Calculated properties

Cr4K3F12 (space group R-3, no. 148) by HSE06+D3 -> cell volume V (hexagonal axes, Z = 3) 815.7 Å³
ZnAuAg14 (space group Amm2, no. 38) by r2SCAN -> volume of the unit cell (Z = 2) 547.5 Å³, volume per atom 17.11 Å³
Sc4YN5 (space group R-3m, no. 166) by PET-OMat-S (machine-learned potential) -> conventional cell volume (hexagonal axes, 30 atoms) 364.6 Å³
Heusler InNi2Sc by PBEsol -> unit cell volume (Z = 4) 236.5 Å³
sulvanite-type NbCu3S4 by HSE06 -> unit cell volume 172.4 Å³, number of atoms in the cell 8, volume per atom 21.55 Å³
Sn2NbTiAs2 (space group P4mm, no. 99) by r2SCAN -> conventional cell volume 119.5 Å³, number of atoms in the cell 6
Zr2N2O (space group I4/mmm, no. 139) by PBE -> volume of the unit cell 179.4 Å³, number of formula units Z 2
Mg2La2Ag3AuGa2 (space group C2) by r2SCAN+SOC -> volume of the conventional unit cell 444.0 Å³, number of atoms in the cell 20
Ru (space group Im-3m, no. 229) by MS2 -> volume of the unit cell (2 atoms) 27.59 Å³
Mn2NiSe4 (space group Fd-3m, no. 227) by SevenNet-l3i5 (machine-learned potential) -> unit-cell volume 1065 Å³, number of atoms in the cell 56
CSi5 (space group P3m1, no. 156) by GFN1-xTB (tight binding) -> unit cell volume (12 atoms) 218.3 Å³
PtRaTeO6 (space group P312, no. 149) by r2SCAN -> volume of the unit cell 144.7 Å³, number of atoms in the cell 9, volume per atom 16.08 Å³
GaInAlCo4Ge (space group Pmm2, no. 25) by PBEsol -> volume of the unit cell (8 atoms) 98.90 Å³
GaZnLa (space group P63mc, no. 186) by r2SCAN+rVV10 -> volume of the unit cell (6 atoms) 136.9 Å³, volume per atom 22.82 Å³
Pb5GeSi2 (space group Cm, no. 8) by r2SCAN -> unit cell volume (Z = 2) 531.9 Å³, volume per atom 33.24 Å³
CeSc3(BO3)4 (space group R32) by r2SCAN -> unit cell volume (hexagonal axes) 664.2 Å³, number of atoms in the cell 60
InGa4As5 (space group I-4m2, no. 119) by r2SCAN -> volume of the conventional unit cell 476.8 Å³, number of formula units Z 2, volume per atom 23.84 Å³
LiVTe2 (space group P63/mmc) by PBEsol -> unit cell volume 166.6 Å³, number of formula units Z 2
GaPtNi2 (space group P4/mmm, no. 123) by r2SCAN -> unit cell volume 49.96 Å³, number of atoms in the cell 4, volume per atom 12.49 Å³
Ba2H2Te (space group P-3m1, no. 164) by r2SCAN+rVV10 -> cell volume V (5 atoms) 149.8 Å³
SnZrSr2O6 (space group Fm-3m, no. 225) by r2SCAN+SOC -> volume of the unit cell 552.0 Å³, number of formula units Z 4, volume per atom 13.80 Å³
WCd6 (space group Fm-3m) by PET-OMAD-S (machine-learned potential) -> unit cell volume 581.7 Å³, number of atoms in the cell 28
Zn2Ca2SiAs (space group P-6m2, no. 187) by PBEsol -> unit-cell volume 124.5 Å³, number of formula units Z 1, volume per atom 20.76 Å³
Ba2Ag5Sn3 (space group Ibam) by r2SCAN -> volume of the unit cell 1054 Å³, number of atoms in the cell 40